First-principles data

crystal; symmetry; system; functional; remark; result; experimental value
Sr6Br5Cl7; Amm2; -; r2SCAN+rVV10 shifted to the HSE06 gap; -; "static index of refraction (electronic only) 1.65; optical permittivity ε_opt 2.71; refractive index at 589 nm 1.67; Δn (long-wavelength limit) 0.038; Δn(589 nm) 0.041; νd 41"; -
SrBiAlS4; No. 11; -; r2SCAN+rVV10; has imaginary modes; "frequency of the most unstable phonon mode -62 cm^-1; maximum phonon frequency 516 cm^-1; highest Γ-point LO phonon wavenumber 516 cm^-1"; -
FeSn(PO4)2(0 0 1) surface; No. 11; outermost layer O, subsurface P, from the bulk band edges; HSE; -; surface EA 6.52 eV; -
VIr2Zn; No. 123; (001) in-plane biaxial strain of +1%; PET-OMat-S (machine-learned potential); -; lowest zone-center optical phonon frequency (negative if imaginary) 79.80 cm^-1; -
Ga4SnS7; No. 7; -; r²SCAN; -; calculated band gap 2.70 eV; band gap 3.1 eV (monoclinic)
Cs2NaSbS4; Fddd; -; r2SCAN+rVV10; -; "EFG Vzz (S) 19.3 ×10²¹ V/m²; sulfur electric field gradient (EFG) asymmetry parameter 0.03; S quadrupolar coupling magnitude 32.5 MHz; highest nuclear quadrupole resonance frequency of sulfur 16.2 MHz"; -
AgBS2; No. 4; -; r²SCAN; -; "elastic constant C11 40.8 GPa; elastic constant C12 26.9 GPa; elastic constant C13 29.7 GPa; elastic constant C22 33.7 GPa; elastic constant C23 28.5 GPa; elastic constant C33 111 GPa"; -
Ba2Os2Cu4P5; No. 139; -; r²SCAN; -; average volume per atom 18.4 Å^3/atom; -
CoGa2TiO6; No. 146; -; r2SCAN+U; -; "spontaneous polarization Ps 114 μC/cm2; ferroelectric switching barrier (upper bound) 121 meV/atom"; -
Ti4GeSi; P4/mcc; -; r²SCAN; -; "shortest Ge–Ge distance 2.50 Å; shortest Si–Si distance 2.50 Å; Ti–Si nearest-neighbor distance 2.63 Å"; -
BaBOF3; No. 14; at T = 300 K; r²SCAN; -; "median speed of the phonons responsible for heat conduction along the hardest heat-flow direction 1.7 km/s; median lifetime of heat-carrying phonons along the direction of lowest thermal conductivity 5.0 ps"; -
RbLi2InBr6; No. 148; -; HLE16; -; "mean high-frequency relative permittivity 2.459; n_avg (long-wavelength limit, mean over directions) 1.568; birefringence n∥ − n⊥ relative to the optic axis -0.115"; -
Mg3Zn2In; No. 65; -; r²SCAN; -; "bare plasma frequency ωpl 8.75 eV; rms Fermi velocity ⟨v_F²⟩^(1/2) 13.1 ×10⁵ m/s; product of resistivity and mean free path 8.76 ×10⁻¹⁶ Ω m²; minimum plasma energy ħω_p 8.65 eV; maximum plasma frequency 8.94 eV; ρ × λ (best axis) 8.49 ×10⁻¹⁶ Ω m²"; -
ZrRuSi on H-terminated diamond(001); -; -; r2SCAN with HSE06 band edges; this method failed its lab check; "barrier height ΦBn 4.89 eV; barrier height ΦBp 0.41 eV"; -
Ti6BTe2; P-62m; -; r²SCAN; -; "imaginary part of the interband dielectric function at 3 eV 15; imaginary part of the interband dielectric function at 5 eV 11"; -
arsenopyrite-type FeSbS; -; sulfur-site oxygen (O_S), in the growth limit that most favours this defect; r2SCAN with HSE06 band edges; -; "formation energy at the VBM for charge state +2 0.85 eV; formation energy at the VBM for charge state +1 1.25 eV; formation energy at the VBM for charge state 0 2.07 eV; formation energy at the VBM for charge state -1 3.21 eV"; -
FeBr3; No. 148; at T = 600 K; r2SCAN+U+rVV10; -; "median heat-carrier speed in the most thermally conductive direction 1.4 km/s; median τph (heat carriers, highest-κ direction) 4.4 ps"; -
Ba2Al2O5; P4/mmm; -; MACE-MPA-0 (machine-learned potential); -; formation energy per atom -2.87 eV/atom; -
CaMgGa2; No. 225; -; GGA-PBEsol; -; "speed of sound (longitudinal, polycrystalline) 4.431 km/s; aggregate shear-wave velocity VS 2.498 km/s; θD from elastic constants 301.4 K"; -
Ti2In2N; No. 166; -; r2SCAN, quasi-harmonic to first order; -; thermal expansion coefficient along the c axis at 300 K calculated with r2SCAN 12.7 ppm/°C; -
Mg2Cu9In; No. 166; -; r²SCAN; -; "bare plasma frequency ωpl 6.80 eV; rms Fermi velocity ⟨v_F²⟩^(1/2) 8.41 ×10⁵ m/s; product of resistivity and mean free path 9.53 ×10⁻¹⁶ Ω m²; minimum plasma energy ħω_p 6.66 eV; maximum plasma frequency 7.07 eV; ρ × λ (best axis) 9.24 ×10⁻¹⁶ Ω m²"; -
dreyerite (BiVO4); -; bismuth on the vanadium site (Bi_V); r2SCAN with HSE06 band edges; further charges may be stable; "N_unpaired (q = +3) 1; N_unpaired (q = +1) 1; N_unpaired (q = 0) 0.00; N_unpaired (q = -2) 0.00"; -
In5Al2N2P5; No. 44; neutral indium on the aluminum site (In_Al) (next to 4 P), vs. pure elements, 28 atoms/cell; r²SCAN; -; formation enthalpy 0.91 eV; -
Mg3CdS4(2 2 1) surface; No. 215; -; r²SCAN; may be polar; surface energy 0.87 J/m²; -